DFT results

[r2SCAN with spin–orbit coupling] AgAsS (space group Pnma) (remark: The undoped crystal's own electrons and holes change the coefficient by 10 μV/K or more up to 10¹⁸ per cm³ at 300 K, up to 10¹⁹ at 600 K and up to 10²⁰ at 900 K, and the second set's often at heavier doping and lower temperature too. Those values, of which some even have their sign reversed, hang on the gap, and on giving electrons and holes the same relaxation time. r2SCAN usually makes a gap too narrow. HSE06 gives these bands a gap of 0.60 eV): undoped Seebeck coefficient (a, 300 K) = -19 μV/K, undoped Seebeck coefficient (a, 600 K) = 49 μV/K, undoped Seebeck coefficient (a, 900 K) = 127 μV/K, undoped Seebeck coefficient (b, 300 K) = -33 μV/K, undoped Seebeck coefficient (b, 600 K) = -94 μV/K, undoped Seebeck coefficient (b, 900 K) = -126 μV/K
[r2SCAN] CaIr4Sn6 (space group I-42m): states at Fermi level with spin-orbit coupling = 0.18 per eV per atom
[r2SCAN] CoPdZn2 (space group P4/mmm): net magnetic moment = 0.4 μB per atom
[rVV10] CSe₂ (space group #205), at p = 3 GPa: lowest optical phonon at the zone centre (negative if imaginary) = 36.65 cm⁻¹